{"compound": "RhAs3", "space_group": "Im-3", "system": "(211) surface, ending in half a plane of Rh over As", "method": "r2SCAN meta-GGA", "work function φ [eV]": 4.62}